[r2SCAN meta-GGA] Y6C2ON2 (space group C2/m): ε′(633 nm) = 5.1, optical dielectric constant (imaginary part, 633 nm) = 7.3
[r2SCAN meta-GGA] Ca3Ni2Ga9 (space group Immm): ε′(633 nm) = -3.3, optical dielectric constant (imaginary part, 633 nm) = 22
[r2SCAN meta-GGA] Ti4GePN2 (space group P-6m2): ε′(633 nm) = -1.8, optical dielectric constant (imaginary part, 633 nm) = 25
[r2SCAN meta-GGA] BaCa2YAu4 (space group R-3m): ε′(633 nm) = -3.9, optical dielectric constant (imaginary part, 633 nm) = 8.0
[r2SCAN meta-GGA] ZrNiGa (space group P-62m): ε′(633 nm) = 11, optical dielectric constant (imaginary part, 633 nm) = 34
[r2SCAN meta-GGA] dhcp Pr (space group P63/mmc): ε′(633 nm) = -8.6, optical dielectric constant (imaginary part, 633 nm) = 22
[r2SCAN meta-GGA] Rh₃SnB (space group P4/mbm, no. 127): ε′(633 nm) = 2.7, optical dielectric constant (imaginary part, 633 nm) = 31
[r2SCAN meta-GGA] Sc4GaAsSe2 (space group P2/m): ε′(633 nm) = 3.5, optical dielectric constant (imaginary part, 633 nm) = 12